DFT results

crystal & symmetry & method & result \\
\hline
Sr2CuO4 (strontium copper oxide) & I4/mmm & r2SCAN & unit cell volume 181.7 Å³; number of atoms in the cell 14 \\
Zn2NiAl3O8 (zinc nickel aluminum oxide) & R3m & r²SCAN+U & unit cell volume (hexagonal axes) 406.6 Å³; number of formula units Z 3 \\